Simulation summary

HSE06 hybrid DFT gives interstitial F at the Y3Si5(0001)/Si(111) interface (1.3×10¹⁴ cm⁻²) (remark: an idealized interface; the same calculation in r2SCAN failed its lab check) an energy of segregation from the silicon interior to the interface of -3.44 eV, an E(solute at interface) − E(solute in bulk Y3Si5) of -1.10 eV, a site energy inside Y3Si5 with respect to that inside Si of -2.34 eV and a change in n-type Schottky barrier height (doped − undoped) of -0.01 eV. HSE06 hybrid DFT gives Mn substituting for Al or In at the In0.5Al0.5As/InP(001) interface (1.43×10¹⁴ cm⁻²) an E(solute at interface) − E(solute in bulk InP) of -0.03 eV, an E(solute at interface) − E(solute in bulk In0.5Al0.5As) of 0.04 eV and a partition energy in In0.5Al0.5As relative to InP of -0.07 eV.